First-principles data

strontium silver phosphide (SrAgP) [P6$_{3}$/mmc] by the study of doping limits (r²SCAN, against HSE06's band edges) => E$_{CBM}$ − E$_{pin}$ for n-type doping 0.57 eV, p-type doping limit relative to the valence band maximum -1.37 eV, doping limit (lesser of n-type and p-type) -1.37 eV
ordered RbIn$_{0.5}$Ga$_{0.5}$Te$_{2}$ [I$\bar{4}$2m] by the study of doping limits (r²SCAN+rVV10, against HSE06's band edges) => E$_{CBM}$ − E$_{pin}$ for n-type doping -0.24 eV
AgCuI2 [I-42d] by the study of doping limits (r²SCAN, against HSE06's band edges) => E$_{CBM}$ − E$_{pin}$ for n-type doping 1.71 eV, p-type doping limit relative to the valence band maximum -0.10 eV, doping limit (lesser of n-type and p-type) -0.10 eV
Y3InO6 [R-3] by the study of doping limits (r²SCAN, against HSE06's band edges) => E$_{CBM}$ − E$_{pin}$ for n-type doping 0.85 eV, p-type doping limit relative to the valence band maximum 0.67 eV